monoclinic YBi$_{3}$Se$_{6}$ (P2$_{1}$/m, monoclinic) was studied in r2SCAN+rVV10, where its bulk modulus B equals 41 GPa. Within HSE06 hybrid DFT, Sc2HfO2 (Immm) is found to have a bulk modulus B of 159 GPa. trigonal SrAs$_{2}$O$_{6}$ (P$\bar{3}$1m, trigonal) was studied in r2SCAN meta-GGA, where its bulk modulus B equals 125 GPa. Within r2SCAN meta-GGA, orthorhombic MnFe (Pmmn, orthorhombic) is found to have a bulk modulus B of 120 GPa. Within HSE06 hybrid DFT, tetragonal BaAgSn$_{3}$ (I4mm, tetragonal) is found to have a bulk modulus B of 47 GPa. Within SevenNet-0 (machine-learned potential), monoclinic Na$_{2}$AcYSe$_{4}$ (P2/m, monoclinic) is found to have a bulk modulus B of 34 GPa. Within r2SCAN meta-GGA, triclinic Rb$_{2}$Pb$_{4}$O$_{7}$ (P$\bar{1}$, triclinic) is found to have a bulk modulus B of 40 GPa. trigonal MgTiGaB$_{3}$ (P$\bar{3}$m1, trigonal) was studied in r2SCAN meta-GGA, where its bulk modulus B equals 144 GPa.